First-principles data

Crystal & Space group & Method & Remark & Net magnetic moment [μB/formula unit] \\
\hline
P$_{2}$O$_{2}$Cl$_{2}$F$_{2}$ & P$\bar{1}$ & r²SCAN+D4 & - & 0.00 \\
MoCo$_{8}$ & I4/mmm & r²SCAN & - & 13.21 \\
LiNi$_{2}$AlO$_{6}$ & C2/m & r²SCAN+U+rVV10 & - & 0.00 \\
Ba$_{3}$Nd$_{2}$O$_{6}$ & R$\bar{3}$ & r²SCAN & 4f moments left out & 0.00 \\
HfNb2VO8 & Cmmm & PBE & another spin order may be lower & 2.80 \\
PbVOBr$_{4}$ & C2 & r²SCAN+U+rVV10 & - & 0.00 \\
NdYFe2B2 & P4mm & r²SCAN & 4f moments left out; the magnetic order is undecided & 3.33 \\
VSi3C4 & P3m1 & vdW-DF2 & another spin order may be lower & 0.69 \\
Hf$_{3}$IrSi$_{3}$ & C2/m & r²SCAN & - & 0.00 \\
AgFe$_{4}$MnSe$_{8}$ & F$\bar{4}$3m & r²SCAN & not the ground state & 15.63 \\
Y$_{2}$CuMnO$_{6}$ & P2$_{1}$/c & r²SCAN & - & 2.0 \\
MgGa2Te2Br2 & P3m1 & r²SCAN+rVV10 & - & 0.00 \\
RaVF$_{6}$ & R$\bar{3}$m & PBEsol & - & 1.00 \\
NaVO3·H2O & Pna21 & r²SCAN & - & 0.00 \\
RbCa2Cl5 & C2/m & r²SCAN+rVV10 & - & 0.00 \\
CuMn5(PO4)6 & P1 & r²SCAN+U & - & 14.00 \\
Li2VSiO5 & P4/nmm & HSE06 & the magnetic order is undecided & 0.00 \\
GaSiAsSe & R3m & r²SCAN & - & 0.00 \\
Nb$_{6}$Si$_{2}$B & P$\bar{6}$2m & PBE & - & 0.00 \\
SnSiO4 & Pnma & r²SCAN+rVV10 & - & 0.00 \\
LaSiAs$_{3}$ & Pna2$_{1}$ & r²SCAN & - & 0.00 \\
MgRh2CoC & P4/mmm & MS-B86bl & other calculations of this phase find no net moment & 1.08 \\
CoCu$_{2}$ & C2/m & PBEsol & another spin order may be lower & 1.65 \\
Fe$_{2}$Pd$_{6}$Ag & C2/m & HSE12s & - & 7.99 \\